Rb2MnBr4 (space group P4/mmm); r²SCAN with spin-orbit coupling in second variation; r2SCAN orbital moment on the atom with the largest magnetic moment: 0.014 Bohr magnetons
tetragonal TaMnNi2 (space group I-4m2, #119); r²SCAN with spin-orbit coupling in second variation; r2SCAN orbital moment on the atom with the largest magnetic moment: -0.026 Bohr magnetons